Within PET-OMat-S (machine-learned potential), AgPd8 (No. 139) is found to have a cell volume (18 atoms) of 281.9 Å³.
La2InGa (Fm-3m) was studied in DFT (r2SCAN), where its volume of the conventional unit cell equals 464.6 Å³ and its number of formula units Z equals 4.
Within DFT (PBEsol), LuPdAu2 (P4/mmm) is found to have a volume of the unit cell (Z = 1) of 71.32 Å³.
Within DFT (PBE), rhombohedral cesium germanium triiodide is found to have a cell volume (hexagonal axes) of 688.6 Å³, a number of atoms in the cell of 15 and a volume per atom of 45.91 Å³.
AgY2RbS4 (No. 63) was studied in r2SCAN+rVV10, where its unit cell volume (32 atoms) equals 776.6 Å³.
Within DFT (PBE), alpha-germanium telluride is found to have a volume of the unit cell (hexagonal axes) of 167.4 Å³ and a number of formula units Z of 3.
Rh3Fe (P63/mmc) was studied in MACE-MPA-0 (machine-learned potential), where its conventional cell volume (8 atoms) equals 110.2 Å³.
Within BLYP, YAu5 (F-43m) is found to have a cell volume V of 513.9 Å³ and a number of formula units Z of 4.
Within DFT (PBE), sodium disilicate (Na2Si2O5) (No. 37) is found to have a volume of the conventional unit cell (Z = 4) of 512.5 Å³.
Within DFT (r2SCAN), Mn3Cr2O8 (P-1) is found to have a conventional cell volume of 139.6 Å³ and a number of formula units Z of 1.
Within DFT (PBEsol), BaCu2Se2 (Pnma) is found to have a cell volume (20 atoms) of 416.4 Å³.
Within PBE+U, magnetite (ferroferric oxide) (No. 227) is found to have a conventional cell volume of 619.9 Å³ and a number of formula units Z of 8.
Ru2PtTiSi4 (No. 6) was studied in DFT (r2SCAN), where its volume of the unit cell (8 atoms) equals 114.8 Å³ and its volume per atom equals 14.35 Å³.
Within HSEsol, Cs3AuI2 (P-3m1) is found to have a unit cell volume of 264.0 Å³, a number of formula units Z of 1 and a volume per atom of 44.00 Å³.
Al5Mn6Ge (No. 65) was studied in DFT (PBEsol), where its unit cell volume equals 294.7 Å³ and its number of formula units Z equals 2.
Within DFT (PBE), VLi9As4 (No. 35) is found to have a unit-cell volume of 451.1 Å³ and a number of atoms in the cell of 28.
Within DFT (PBEsol), MnP-type MoAs (Pnma) is found to have a unit cell volume (8 atoms) of 126.8 Å³.
TaTi (No. 164) was studied in EAM (force field), where its unit cell volume (4 atoms) equals 71.08 Å³.
moncheite (platinum ditelluride) was studied in SevenNet-l3i5 (machine-learned potential), where its conventional cell volume equals 78.37 Å³ and its number of formula units Z equals 1.
Within PET-MAD-S 1.6 (machine-learned potential), Sn2InPd2Au (No. 164) is found to have a conventional cell volume (Z = 1) of 120.1 Å³.
Within PET-MAD-S 1.6 (machine-learned potential), PdKRbBr4 (No. 47) is found to have a conventional cell volume of 250.3 Å³, a number of formula units Z of 1 and a volume per atom of 35.76 Å³.
AlW (No. 129) was studied in r2SCAN+D3(BJ)-ATM, where its volume of the unit cell equals 60.87 Å³, its number of atoms in the cell equals 4 and its volume per atom equals 15.22 Å³.
Within optB88-vdW, YGa2N3 (No. 71) is found to have a volume of the unit cell of 140.2 Å³, a number of formula units Z of 2 and a volume per atom of 11.68 Å³.
CuGd2KSe4 (No. 63) was studied in DFT (r2SCAN), where its unit cell volume equals 838.7 Å³ and its number of formula units Z equals 4.
Within AM05, ZnZrSi (No. 187) is found to have a unit cell volume of 48.79 Å³, a number of formula units Z of 1 and a volume per atom of 16.26 Å³.
Within GFN1-xTB (tight binding), ordered Sn0.5Ge0.5 (No. 194) is found to have a volume of the conventional unit cell of 227.0 Å³, a number of atoms in the cell of 8 and a volume per atom of 28.37 Å³.
Within DFT (r2SCAN), WZrB3 (No. 63) is found to have a volume of the unit cell of 229.6 Å³ and a number of atoms in the cell of 20.
Within PET-OMat-S (machine-learned potential), dimanganese phosphide (Mn2P) (No. 129) (remark: not the ground state) is found to have a conventional cell volume (Z = 2) of 72.76 Å³ and a volume per atom of 12.13 Å³.
Within DFT (r2SCAN), ScAg3O3 (No. 167) is found to have a cell volume V (hexagonal axes) of 632.5 Å³ and a number of formula units Z of 6.
orthorhombic lanthanum gallate (No. 62) was studied in PBE0, where its unit cell volume equals 236.0 Å³ and its number of formula units Z equals 4.
Within DFT (PBEsol), CoMnP (No. 62) is found to have a unit-cell volume of 129.8 Å³ and a number of formula units Z of 4.
Al2Co3Si3O12 garnet was studied in B3LYP, where its cell volume (Z = 8) equals 1538 Å³ and its volume per atom equals 9.610 Å³.